Computed values

compound & symmetry & system & method & result \\
\hline
triclinic FrSbO(OH)4 & P-1 & antimony-121 Mössbauer spectra & r²SCAN & isomer shift at Sb nuclei (InSb standard) 8.15 mm/s; Sb Mössbauer quadrupole coupling constant e²qQ -2.22 mm/s; Sb-site Vzz 5.05 ×10²¹ V/m²; EFG asymmetry parameter η at the Sb site 0.89 \\
orthorhombic BaPdSnSb & Cmcm & antimony-121 Mössbauer spectra & r²SCAN+rVV10 & isomer shift at Sb nuclei (InSb standard) -0.67 mm/s; Sb Mössbauer quadrupole coupling constant e²qQ 13.78 mm/s; Sb-site Vzz -31.4 ×10²¹ V/m²; EFG asymmetry parameter η at the Sb site 0.76 \\
NaCl-type neptunium antimonide & - & antimony-121 Mössbauer spectra & r²SCAN+rVV10 & isomer shift at Sb nuclei (InSb standard) 1.29 mm/s \\
monoclinic Cs3SbAt & C2/m & antimony-121 Mössbauer spectra & r²SCAN+rVV10 & isomer shift at Sb nuclei (InSb standard) 0.44 mm/s; Sb Mössbauer quadrupole coupling constant e²qQ -18.18 mm/s; Sb-site Vzz 41.5 ×10²¹ V/m²; EFG asymmetry parameter η at the Sb site 0.04 \\